Bi$_{4}$Ta$_{6}$Nb$_{14}$O$_{13}$ (P4/mmm, no. 123) was studied in r²SCAN, where its volume of the unit cell (Z = 1) equals 559.1 Å³.
Within GGA-PBEsol, TiIrCo$_{4}$ (F-43m, no. 216) is found to have a unit-cell volume of 282.1 Å³ and a number of atoms in the cell of 24.
Within GGA-PBEsol, Au4Ni (I4/mmm) is found to have a conventional cell volume (10 atoms) of 156.4 Å³ and a volume per atom of 15.64 Å³.
NaNbS$_{6}$ (Cc, no. 9) was studied in r²SCAN, where its volume of the conventional unit cell (32 atoms) equals 693.1 Å³ and its volume per atom equals 21.66 Å³.
Within r2SCAN+rVV10, TmWO3(PO4) (Pm) is found to have a volume of the conventional unit cell of 280.0 Å³ and a number of atoms in the cell of 20.
Within r2SCAN+rVV10, Ca$_{2}$BeWN$_{4}$ (I-4, no. 82) is found to have a volume of the conventional unit cell (16 atoms) of 207.4 Å³ and a volume per atom of 12.96 Å³.
Within HSE06, Zn$_{2}$Cr$_{3}$AlSe$_{8}$ (R-3m, no. 166) is found to have a unit cell volume (hexagonal axes, 42 atoms) of 882.6 Å³.
Nb$_{3}$CoC$_{4}$ (Pm-3m, no. 221) was studied in HSE06, where its unit cell volume equals 85.08 Å³, its number of atoms in the cell equals 8 and its volume per atom equals 10.63 Å³.
rutile GeO$_{2}$ (P4$_{2}$/mnm, no. 136) was studied in GGA-PBE, where its unit cell volume equals 58.54 Å³ and its number of atoms in the cell equals 6.
Within r²SCAN, chalcopyrite CuAlSe$_{2}$ (I-42d, no. 122) is found to have a unit-cell volume of 345.5 Å³ and a number of atoms in the cell of 16.
Sn$_{5}$Si (P1, no. 1) was studied in r²SCAN, where its cell volume (Z = 13) equals 2553 Å³.
Within SevenNet-0 (machine-learned potential), In2PSb (P-4m2) is found to have a volume of the conventional unit cell of 125.3 Å³ and a number of atoms in the cell of 4.